Computed values

Ba2 S2 Se1 in C2/m, no. 12 / r²SCAN / volume of the unit cell (Z = 2) 313.3 Å³ / volume per atom 31.33 Å³
ordered CdTe$_{0.5}$Se$_{0.5}$ in P$\bar{4}$m2, no. 115 / vdW-DF-cx / volume of the conventional unit cell (4 atoms) 124.4 Å³
Ba2 La1 O6 Ta1 in P2$_1$/c, no. 14 / HSE / unit cell volume (20 atoms) 321.8 Å³ / volume per atom 16.09 Å³
Au1 I6 In1 Rb2 in Cm, no. 8 / r2SCAN+rVV10 / volume of the unit cell (Z = 2) 841.2 Å³ / volume per atom 42.06 Å³
A15 V$_3$Ge in Pm$\bar{3}$n, no. 223 / SevenNet-0 (machine-learned potential) / unit cell volume (8 atoms) 108.3 Å³ / volume per atom 13.54 Å³
Hf2Ge in I4/mcm / r²SCAN / cell volume 230.3 Å³ / number of atoms in the cell 12
Co1 Cu1 S2 Y4 in Amm2, no. 38 / r²SCAN / unit-cell volume (Z = 2) 337.1 Å³ / volume per atom 21.07 Å³
Ag2 Cl6 Cs1 Y1 in R$\bar{3}$, no. 148 / rVV10 / volume of the unit cell (hexagonal axes) 980.3 Å³ / number of atoms in the cell 30 / volume per atom 32.68 Å³
C10H6B2F4N4 in C2/m / r2SCAN+D3(BJ) / conventional cell volume 535.4 Å³ / number of atoms in the cell 52
HfPtNiGa in P-6m2 / GGA-PBEsol / unit cell volume (8 atoms) 123.6 Å³
Mg1 O3 Zn2 in P3m1, no. 156 / GGA-PBEsol / volume of the unit cell (6 atoms) 71.12 Å³
scheelite ZrGeO$_4$ / HSE / unit-cell volume 249.4 Å³ / number of atoms in the cell 24
As2 O12 P1 Y3 in C222, no. 21 / HSE / volume of the unit cell (36 atoms) 789.3 Å³ / volume per atom 21.92 Å³
Co2 P2 Ti1 in I4/mmm, no. 139 / SevenNet-0 (machine-learned potential) / unit cell volume 122.0 Å³ / number of formula units Z 2
IrRuPt2O8 in Immm / SevenNet-l3i5 (machine-learned potential) / unit cell volume 269.6 Å³ / number of atoms in the cell 24 / volume per atom 11.23 Å³
Co5 Mo1 in Cmmm, no. 65 / GGA-PBEsol / unit cell volume 130.7 Å³ / number of atoms in the cell 12 / volume per atom 10.90 Å³
Ir3 Ni2 in C2/m, no. 12 / HSE / unit cell volume 126.4 Å³ / number of atoms in the cell 10
Ag1 Al3 in P4/mmm, no. 123 / GGA-PBEsol / unit cell volume 65.05 Å³ / number of formula units Z 1
Ba1 Mg1 Si1 in P4/nmm, no. 129 / GGA-PBEsol / cell volume V 163.3 Å³ / number of formula units Z 2
Cs4NiO5 in Cm / r2SCAN+U / cell volume 1008 Å³ / number of formula units Z 4 / volume per atom 25.19 Å³
ordered AlAs$_{0.4}$Sb$_{0.6}$ in Cm, no. 8 / PET-MAD-S 1.6+D3(BJ) (machine-learned potential) / unit cell volume (20 atoms) 526.2 Å³
RbY(TeO3)2 in Pnma / vdW-DF3-opt2 / volume of the conventional unit cell 697.6 Å³ / number of formula units Z 4
Al1 Ga3 N2 P2 in Cm, no. 8 / MACE-MPA-0 (machine-learned potential) / unit cell volume 251.3 Å³ / number of formula units Z 2 / volume per atom 15.71 Å³
As1 Cd2 I1 in P3m1, no. 156 / GGA-PBEsol (remark: doubtful) / unit-cell volume (Z = 1) 112.7 Å³